Computed values

Within r2SCAN+U+rVV10, MoHgCsCl6 (space group P312) is found to have an unsigned on-site spin magnetic moment (Mo, w/ SOC) of 2.14 Bohr magnetons.
Within r2SCAN+rVV10, La4CaSb5 (space group Immm) is found to have a ⟨q_Bader⟩(Ca) of 1.43 e, a ⟨q_Bader⟩(La) of 1.59 e and a ⟨q_Bader⟩(Sb) of -1.56 e.
BiCaSrI (space group R3m) was studied in hybrid DFT (HSE06), where its calculated min. direct gap equals 1.653 eV and its hole eff. mass (directional harmonic avg.) equals 0.398 m0.
C7H13N3O5 (space group P21) was studied in r2SCAN + spin-orbit coupling, where its valence-band spin splitting equals 0.00 meV and its spin splitting of the conduction band equals 0.00 meV.
Co4BiO8 (space group C2/m) was studied in r2SCAN+U, where its ⟨q_Bader⟩(Bi) equals 2.11 e, its ⟨q_Bader⟩(Co) equals 1.54 e and its ⟨q_Bader⟩(O) equals -1.03 e.
Co3IrSi4 (space group R3) was studied in PET-OMAD-S (machine-learned potential), where its shear modulus (VRH average) equals 98.76 GPa, its Young's modulus E in the Hill approximation equals 259.6 GPa, its elastic stiffness coefficient c11 equals 358.2 GPa, its elastic stiffness coefficient c12 equals 166.0 GPa, its elastic stiffness coefficient c13 equals 163.4 GPa and its elastic stiffness coefficient c33 equals 400.4 GPa.
β-Al0.5In0.25Ga1.25O3/β-AlGaO3, (−201) orientation, at the in-plane lattice constant of β-Ga2O3 was studied in a dielectric-dependent hybrid + spin-orbit coupling, where its CBO (β-AlGaO3 relative to β-Al0.5In0.25Ga1.25O3) equals 0.522 eV, its calculated band gap Eg of β-Al0.5In0.25Ga1.25O3 equals 5.183 eV and its calculated band gap Eg of β-AlGaO3 equals 6.054 eV.
Mg2Ca2Sr (space group P4/mbm) was studied in DFT (r2SCAN), where its elastic shear modulus equals 10.5 GPa, its Young's modulus equals 27.0 GPa, its Poisson's ratio equals 0.29, its ρ equals 1.93 g cm⁻³, its hydrostatic bulk modulus equals 21.5 GPa and its A^U equals 0.86.
Within DFT (r2SCAN), PdBa2O2F2 (space group I4/mmm) is found to have a B/G ratio of 2.27, a longitudinal sound velocity of 4.81 km/s, a transverse acoustic velocity of 2.53 km/s, a mean sound speed of 2.83 km/s, a Debye temp. of 326 K and a minimum lattice thermal conductivity κ_min of 0.82 W/m-K.
Within EV93, AlLaF6 (space group Fm-3m) (uniaxial [110] strain of +2%, laterally clamped) (remark: doubtful) is found to have a hole eff. mass (directional harmonic avg.) of 5.794 m0.
Within r2SCAN+U shifted to the HSE06 gap, Ca2Mn2O7 (space group P-1) is found to have a refractive index n (λ → ∞) of 2.11, a high-frequency dielectric constant of 4.45, a refractive index at 589 nm of 2.20, a Δn (long-wavelength limit) of 0.055, a birefringence (λ = 589 nm) of 0.068 and a Vd of 15.
Within DD-r2SCANH, Pb5Mg2S5Se2 (space group Cm) is found to have a calculated band gap of 1.2 eV.
H at an interstitial site in SnHgAg2Te2S2 (space group C2) (under the most favorable growth conditions for the defect) was studied in r2SCAN+rVV10 with HSE06 band edges, where its midgap formation energy equals 0.92 eV.
Within r2SCAN+rVV10, Ac5NaS8 (space group I-4) is found to have a formation energy from the elements of -2.5 eV/atom.
Within optB86b-vdW, NbHTe2 (space group R3m) is found to have a formation energy from the elements of -0.5 eV/atom.
Within DFT (r2SCAN), the (152) surface plane of Pd5Sr4P5 (space group Cmcm) (terminated by 2 P, with 2 P and PdP beneath) is found to have an outward relaxation of surface P atoms relative to the slab center of -0.33 angstrom.
Pm-3m MgAg(110) on I4/m CsAgO(110) was studied in r2SCAN+rVV10 (remark: this method failed a lab check: work of separation), where its work of separation (WoS) equals 0.659 J/m^2.
Within r2SCAN+D3(BJ), a sheet of Li2HOCl (space group P4mm) (1 layer) is found to have an energy of cleavage of 0.8 J/m^2.
Within SG4, SrLi2Al3 (space group P6/mmm) is found to have a lowest optical-branch frequency at the BZ center (negative for an imaginary mode) of 114.1 cm-1.
Within r2SCAN+rVV10, hexagonal AlB2 (0001) on hexagonal BaAg5 (0001) is found to have a work of separation (WoS) of 2.32 J/m^2, a minimum interfacial distance of 2.27 angstrom and a work function of AlB2 minus that of BaAg5 of 2.92 eV.
Within hybrid DFT (HSE06), VOF (vanadium(III) oxyfluoride) (space group C2) is found to have a magnitude of the largest V magnetic moment within atomic spheres of 1.52 Bohr magnetons.
Ag substituting for Ir in CuNiIrBa (space group R3m) (1 out of 8) was studied in r2SCAN+rVV10, where its ΔE_sub equals 0.4 eV.
P-type carriers in CuNa5O2S (space group P4/mmm) was studied in HSE06 + spin-orbit coupling, where its Seebeck coefficient at 900 K and a carrier concentration of 1e+18 cm⁻³ equals 823 μV K⁻¹, its Seebeck coefficient at 900 K and a carrier concentration of 1e+19 cm⁻³ equals 625 μV K⁻¹, its Seebeck coefficient at 900 K and a carrier concentration of 1e+20 cm⁻³ equals 427 μV K⁻¹ and its Seebeck coefficient at 900 K and a carrier concentration of 1e+21 cm⁻³ equals 234 μV K⁻¹.
MgCuAgHfTe4 (space group I-4) was studied in DFT-PBEsol, where its formation energy from the elements equals -0.4 eV/atom.